{"compound": "CdZnTe2", "space_group": "R3m", "method": "bond-order (force field)", "conventional cell volume (hexagonal axes) [Å³]": 368.1, "number of formula units Z": 3}
{"compound": "elpasolite Cs2KInF6", "space_group": "Fm-3m, #225", "method": "r²SCAN", "unit cell volume [Å³]": 793.6, "number of formula units Z": 4}
{"compound": "BeSiP2", "space_group": "I-42d, #122", "method": "r2SCAN+rVV10", "cell volume [Å³]": 265.6, "number of formula units Z": 4}
{"compound": "Na32Mn7O28(CO4)", "space_group": "P1, #1", "method": "r2SCAN+U", "unit-cell volume [Å³]": 938.2, "number of atoms in the cell": 72}
{"compound": "Sr2ScVO6", "space_group": "I4/m, #87", "method": "PET-MAD-S 1.6+D3(BJ) (machine-learned potential)", "unit cell volume [Å³]": 241.2, "number of formula units Z": 2}
{"compound": "wurtzite magnesium sulfide", "method": "PBEsol", "unit cell volume (Z = 2) [Å³]": 90.10}
{"compound": "CoNi2Al4", "space_group": "C2/m, #12", "method": "PBEsol", "volume of the conventional unit cell [Å³]": 179.1, "number of formula units Z": 2, "volume per atom [Å³]": 12.80}
{"compound": "digallium pentatelluride (Ga2Te5)", "space_group": "P21/c, #14", "method": "r2SCAN+rVV10", "cell volume V (14 atoms) [Å³]": 468.9}